RbAgS [P63/mmc] was studied in r2SCAN+rVV10, where its energy above hull equals 0.0 meV/atom, its cohesive energy equals 3.14 eV/atom and its density equals 4.75 g/cm³.